{"compound": "SrP3", "space_group": "C2/m", "system": "holes in the valence band", "method": "r2SCAN + SOC", "remark": "The undoped crystal's own electrons and holes change the coefficient by 10 μV/K or more up to 10¹⁸ per cm³ at 600 K and up to 10¹⁹ at 900 K, and the second set's often at heavier doping and lower temperature too. Those values, of which some even have their sign reversed, hang on the gap, and on giving electrons and holes the same relaxation time. r2SCAN usually makes a gap too narrow. HSE06 gives these bands a gap of 0.96 eV", "thermoelectric power (TEP) at 900 K with doping of 1e+18 per cubic centimetre [μV K⁻¹]": -44, "thermoelectric power (TEP) at 900 K with doping of 1e+19 per cubic centimetre [μV K⁻¹]": 291, "thermoelectric power (TEP) at 900 K with doping of 1e+20 per cubic centimetre [μV K⁻¹]": 271, "thermoelectric power (TEP) at 900 K with doping of 1e+21 per cubic centimetre [μV K⁻¹]": 75}
{"compound": "Mg3Te2Se", "space_group": "Cc", "system": "holes in the valence band", "method": "HSE06 + SOC", "thermoelectric power (TEP) at 900 K with doping of 1e+18 per cubic centimetre [μV K⁻¹]": 718, "thermoelectric power (TEP) at 900 K with doping of 1e+19 per cubic centimetre [μV K⁻¹]": 520, "thermoelectric power (TEP) at 900 K with doping of 1e+20 per cubic centimetre [μV K⁻¹]": 324, "thermoelectric power (TEP) at 900 K with doping of 1e+21 per cubic centimetre [μV K⁻¹]": 138}
{"compound": "BaSF", "space_group": "C2/m", "system": "conduction-band electrons", "method": "HSE06 + SOC", "thermoelectric power (TEP) at 900 K with doping of 1e+18 per cubic centimetre [μV K⁻¹]": -788, "thermoelectric power (TEP) at 900 K with doping of 1e+19 per cubic centimetre [μV K⁻¹]": -589, "thermoelectric power (TEP) at 900 K with doping of 1e+20 per cubic centimetre [μV K⁻¹]": -391, "thermoelectric power (TEP) at 900 K with doping of 1e+21 per cubic centimetre [μV K⁻¹]": -196}
{"compound": "ordered In0.5Al0.5Te", "space_group": "I4/mcm", "system": "conduction-band electrons", "method": "r2SCAN + SOC", "remark": "The undoped crystal's own electrons and holes change the coefficient by 10 μV/K or more up to 10¹⁹ per cm³ at 300 K, up to 10¹⁹ at 600 K and up to 10²⁰ at 900 K, and the second set's often at heavier doping and lower temperature too. Those values, of which some even have their sign reversed, hang on the gap, and on giving electrons and holes the same relaxation time. r2SCAN usually makes a gap too narrow. HSE06 gives these bands a gap of 0.18 eV", "thermoelectric power (TEP) at 900 K with doping of 1e+18 per cubic centimetre [μV K⁻¹]": 11, "thermoelectric power (TEP) at 900 K with doping of 1e+19 per cubic centimetre [μV K⁻¹]": -14, "thermoelectric power (TEP) at 900 K with doping of 1e+20 per cubic centimetre [μV K⁻¹]": -136}
{"compound": "BeTe", "space_group": "F-43m", "system": "conduction-band electrons", "method": "r2SCAN + SOC", "thermoelectric power (TEP) at 900 K with doping of 1e+18 per cubic centimetre [μV K⁻¹]": -648, "thermoelectric power (TEP) at 900 K with doping of 1e+19 per cubic centimetre [μV K⁻¹]": -450, "thermoelectric power (TEP) at 900 K with doping of 1e+20 per cubic centimetre [μV K⁻¹]": -258, "thermoelectric power (TEP) at 900 K with doping of 1e+21 per cubic centimetre [μV K⁻¹]": -105}
{"compound": "pyrochlore Tl2Pt2O7", "system": "conduction-band electrons", "method": "HSE06 + SOC", "thermoelectric power (TEP) at 900 K with doping of 1e+18 per cubic centimetre [μV K⁻¹]": -538, "thermoelectric power (TEP) at 900 K with doping of 1e+19 per cubic centimetre [μV K⁻¹]": -342, "thermoelectric power (TEP) at 900 K with doping of 1e+20 per cubic centimetre [μV K⁻¹]": -161}
{"compound": "Bi2Ge3Se6", "space_group": "R3m", "system": "holes in the valence band", "method": "HSE06 + SOC", "thermoelectric power (TEP) at 900 K with doping of 1e+18 per cubic centimetre [μV K⁻¹]": -10, "thermoelectric power (TEP) at 900 K with doping of 1e+19 per cubic centimetre [μV K⁻¹]": -10, "thermoelectric power (TEP) at 900 K with doping of 1e+20 per cubic centimetre [μV K⁻¹]": -8, "thermoelectric power (TEP) at 900 K with doping of 1e+21 per cubic centimetre [μV K⁻¹]": 10}
{"compound": "Al(SO4)F", "space_group": "C2/c", "system": "holes in the valence band", "method": "r2SCAN + SOC", "thermoelectric power (TEP) at 900 K with doping of 1e+18 per cubic centimetre [μV K⁻¹]": 826, "thermoelectric power (TEP) at 900 K with doping of 1e+19 per cubic centimetre [μV K⁻¹]": 627, "thermoelectric power (TEP) at 900 K with doping of 1e+20 per cubic centimetre [μV K⁻¹]": 429, "thermoelectric power (TEP) at 900 K with doping of 1e+21 per cubic centimetre [μV K⁻¹]": 234}
{"compound": "Rb2PbCr2O8", "space_group": "R-3m", "system": "holes", "method": "r2SCAN + SOC", "remark": "The holes are so heavy that they may hop rather than move in bands, which the calculation assumes", "thermoelectric power (TEP) at 900 K with doping of 1e+18 per cubic centimetre [μV K⁻¹]": 823, "thermoelectric power (TEP) at 900 K with doping of 1e+19 per cubic centimetre [μV K⁻¹]": 625, "thermoelectric power (TEP) at 900 K with doping of 1e+20 per cubic centimetre [μV K⁻¹]": 426, "thermoelectric power (TEP) at 900 K with doping of 1e+21 per cubic centimetre [μV K⁻¹]": 224}
{"compound": "Cu2C3S3", "space_group": "P-1", "system": "holes in the valence band", "method": "r2SCAN + SOC", "remark": "The undoped crystal's own electrons and holes change the coefficient by 10 μV/K or more up to 10²¹ per cm³ at 300 K, up to 10²¹ at 600 K and up to 10²¹ at 900 K, and the second set's often at heavier doping and lower temperature too. Those values, of which some even have their sign reversed, hang on the overlap, and on giving electrons and holes the same relaxation time. r2SCAN can close a real gap. HSE06 gives these bands no gap", "thermoelectric power (TEP) at 900 K with doping of 1e+18 per cubic centimetre [μV K⁻¹]": -35, "thermoelectric power (TEP) at 900 K with doping of 1e+19 per cubic centimetre [μV K⁻¹]": -35, "thermoelectric power (TEP) at 900 K with doping of 1e+20 per cubic centimetre [μV K⁻¹]": -34, "thermoelectric power (TEP) at 900 K with doping of 1e+21 per cubic centimetre [μV K⁻¹]": -17}
{"compound": "GeO", "space_group": "Pca2_1", "system": "conduction-band electrons", "method": "r2SCAN + SOC", "thermoelectric power (TEP) at 900 K with doping of 1e+18 per cubic centimetre [μV K⁻¹]": -783, "thermoelectric power (TEP) at 900 K with doping of 1e+19 per cubic centimetre [μV K⁻¹]": -585, "thermoelectric power (TEP) at 900 K with doping of 1e+20 per cubic centimetre [μV K⁻¹]": -388, "thermoelectric power (TEP) at 900 K with doping of 1e+21 per cubic centimetre [μV K⁻¹]": -201}
{"compound": "hexagonal GaTe", "space_group": "P6_3/mmc", "system": "holes in the valence band", "method": "r2SCAN + SOC", "remark": "The undoped crystal's own electrons and holes change the coefficient by 10 μV/K or more up to 10¹⁸ per cm³ at 600 K and up to 10¹⁹ at 900 K, and the second set's often at heavier doping and lower temperature too. Those values hang on the gap, and on giving electrons and holes the same relaxation time. r2SCAN usually makes a gap too narrow. HSE06 gives these bands a gap of 0.78 eV", "thermoelectric power (TEP) at 900 K with doping of 1e+19 per cubic centimetre [μV K⁻¹]": 250, "thermoelectric power (TEP) at 900 K with doping of 1e+20 per cubic centimetre [μV K⁻¹]": 136}
{"compound": "LiTa3O8", "space_group": "C2/c", "system": "electrons", "method": "HSE06 + SOC", "thermoelectric power (TEP) at 900 K with doping of 1e+18 per cubic centimetre [μV K⁻¹]": -722, "thermoelectric power (TEP) at 900 K with doping of 1e+19 per cubic centimetre [μV K⁻¹]": -523, "thermoelectric power (TEP) at 900 K with doping of 1e+20 per cubic centimetre [μV K⁻¹]": -326, "thermoelectric power (TEP) at 900 K with doping of 1e+21 per cubic centimetre [μV K⁻¹]": -136}
{"compound": "LaBiO3", "space_group": "R-3", "system": "holes in the valence band", "method": "r2SCAN + SOC", "thermoelectric power (TEP) at 900 K with doping of 1e+18 per cubic centimetre [μV K⁻¹]": 791, "thermoelectric power (TEP) at 900 K with doping of 1e+19 per cubic centimetre [μV K⁻¹]": 593, "thermoelectric power (TEP) at 900 K with doping of 1e+20 per cubic centimetre [μV K⁻¹]": 395, "thermoelectric power (TEP) at 900 K with doping of 1e+21 per cubic centimetre [μV K⁻¹]": 200}
{"compound": "MgHfN2", "space_group": "Pnma", "system": "conduction-band electrons", "method": "r2SCAN + SOC", "thermoelectric power (TEP) at 900 K with doping of 1e+18 per cubic centimetre [μV K⁻¹]": -631, "thermoelectric power (TEP) at 900 K with doping of 1e+19 per cubic centimetre [μV K⁻¹]": -433, "thermoelectric power (TEP) at 900 K with doping of 1e+20 per cubic centimetre [μV K⁻¹]": -240, "thermoelectric power (TEP) at 900 K with doping of 1e+21 per cubic centimetre [μV K⁻¹]": -88}
{"compound": "alpha'-Sr2SiO4", "system": "conduction-band electrons", "method": "HSE06 + SOC", "thermoelectric power (TEP) at 900 K with doping of 1e+18 per cubic centimetre [μV K⁻¹]": -530, "thermoelectric power (TEP) at 900 K with doping of 1e+19 per cubic centimetre [μV K⁻¹]": -333, "thermoelectric power (TEP) at 900 K with doping of 1e+20 per cubic centimetre [μV K⁻¹]": -152}